1. orthorhombic Zr$_3$SeS (space group Cmcm): PBEsol (remark: doubtful: it includes the strain energy of another functional's geometry) enthalpy of mixing ΔH$_{mix}$ from the I4/mmm end members Zr$_3$Se$_2$ and Zr$_3$S$_2$ 16.43 meV atom⁻¹